monoclinic Y$_{3}$CoTe (#11) / r²SCAN+rVV10 / magnetic moment per atom 0.00 μB per atom
cubic Fe$_{2}$TaIn (#225) / r²SCAN / magnetic moment per atom 0.00 μB per atom
rhombohedral ordered K$_{0.75}$Li$_{0.25}$Br (#167) / r²SCAN+rVV10 / magnetic moment per atom 0.00 μB per atom
CeCu4Al2 (I4/mmm, tetragonal) / r²SCAN / magnetic moment per atom 0.00 μB per atom
triclinic Sr$_{3}$ZnCoO$_{6}$ (#2) / r²SCAN+U / magnetic moment per atom 0.00 μB per atom
tetragonal AgCuHgSiTe$_{4}$ (#82) / r²SCAN+rVV10 / magnetic moment per atom 0.00 μB per atom
Ba3SrCu2Se4 (P21) / r²SCAN / magnetic moment per atom 0.00 μB per atom
orthorhombic Fr$_{2}$RbMnO$_{4}$ (#44) / r²SCAN+U / magnetic moment per atom 0.00 μB per atom